Computed values

r2SCAN meta-GGA gives orthorhombic Ba2Pd in Pnnm, orthorhombic a Bader partial charge averaged over Ba sites of 0.89 e and a Bader partial charge averaged over Pd sites of -1.77 e.
r2SCAN+U+rVV10 gives nchwaningite (Mn2SiO3(OH)2·H2O) a Bader partial charge averaged over Mn sites of 1.56 e, a Bader partial charge averaged over H sites of 0.61 e, a Bader partial charge averaged over Si sites of 3.31 e and a Bader partial charge averaged over O sites of -1.48 e.
r2SCAN+U+rVV10 gives triclinic (H3O)FeMo2O8·2H2O in P1, triclinic a Bader partial charge averaged over Fe sites of 2.03 e, a Bader partial charge averaged over Mo sites of 2.76 e, a Bader partial charge averaged over O sites of -1.11 e and a Bader partial charge averaged over H sites of 0.66 e.
r2SCAN meta-GGA gives orthorhombic KLu2CuS4 in Cmcm, orthorhombic a Bader partial charge averaged over K sites of 0.82 e, a Bader partial charge averaged over Lu sites of 1.99 e, a Bader partial charge averaged over Cu sites of 0.44 e and a Bader partial charge averaged over S sites of -1.31 e.